When p-type transport in Sc2TeS2 (space group Immm, No. 71) is calculated with r2SCAN+SOC (remark: The undoped crystal's own electrons and holes change the coefficient by 10 μV/K or more up to 10¹⁸ per cm³ at 900 K, and the second set's often at heavier doping and lower temperature too. Those values hang on the gap, and on giving electrons and holes the same relaxation time. r2SCAN usually makes a gap too narrow. HSE06 gives these bands a gap of 1.43 eV), the S (900 K, doping 1e+18 cm⁻³) is 538 uV/K, the S (900 K, doping 1e+19 cm⁻³) is 373 uV/K, the S (900 K, doping 1e+20 cm⁻³) is 205 uV/K and the S (900 K, doping 1e+21 cm⁻³) is 110 uV/K.
We ran r2SCAN on CaIrZnSi2 (space group I-4m2) and found that its heat of formation is -0.60 eV atom⁻¹.
When Co10GeB3 (space group Fm-3m, No. 225) is calculated with r2SCAN, the DOS at EF is 1.08 per eV per atom.
When ZrRu2 in contact with germanium(111) is calculated with r2SCAN with HSE06 band edges (remark: this method failed its lab check), the n-type SBH is 0.64 eV and the p-type SBH is 0.02 eV.
When NbSeI (space group R3m) is calculated with r2SCAN+rVV10, the vibrational Helmholtz free energy at 50 K is 28 meV/atom, the vibrational Helmholtz free energy at 100 K is 23 meV/atom, the vibrational Helmholtz free energy at 200 K is 2 meV/atom, the vibrational Helmholtz free energy at 298 K is -31 meV/atom, the vibrational Helmholtz free energy at 600 K is -173 meV/atom and the vibrational Helmholtz free energy at 1000 K is -422 meV/atom.
We ran r2SCAN on an isolated As solute atom in Zr2Fe3Si (space group P63/mmc, No. 194) (remark: it replaces Si; with a chemical potential of -1.6 eV for the replaced atom) and found that its solution enthalpy referenced to the pure solute element is -1.53 eV.
We ran r2SCAN on Ba4Al3Ge (space group Pmm2) and found that its n(Ba 5p) per atom summed over filled states is 6.0, its occupied Ba 5p band centre relative to EF is -14.13 eV, its n(Al 3p) per atom summed over filled states is 2.8, its occupied Al 3p band centre relative to EF is -1.50 eV, its n(Ge 4s) per atom summed over filled states is 1.6 and its occupied Ge 4s band centre relative to EF is -7.89 eV.
When a tetragonal V3B2(100)/tetragonal ditantalum boride (001) stack is calculated with r2SCAN+rVV10, the work of separation per unit area is 5.78 J m-2, the closest atomic contact across the interface is 1.74 angstrom and the contact potential across the interface is -1.55 eV.